First-principles data

| Compound | Space group | expt. | Theory | Result |
|---|---|---|---|---|
| α-MoB | - | band gap = 0 eV (α, metallic, no gap); MoB (phase not stated): Sommerfeld coefficient = 2.32 mJ/(mol K²) | PBEsol+DMFT at 600 K with a fixed double counting, paramagnetic | DMFT spectral gap in the paramagnetic state 0.0 eV; correlation-induced mass enhancement calculated with DMFT 1.08; DMFT Sommerfeld coefficient C_el/T per formula unit 1.6 mJ/(mol K²); largest DMFT instantaneous on-site magnetic moment (z component) 1.72 μB; maximum persistent local moment μ_loc (one Cartesian component, paramagnetic DMFT) 0.02 μB |
| BaAuO2 | C2/m | - | PET-OMAD-S (machine-learned potential) | lowest optical-branch frequency at the BZ center (negative for an imaginary mode) 35.45 1/cm; mean coefficient of linear thermal expansion at room temperature 12.24 ×10⁻⁶ K⁻¹; Grüneisen constant γ at room temperature 1.401; isobaric heat capacity at room temperature 87.72 J/(mol K); entropy at 298.15 K 128.24 J/(mol K) |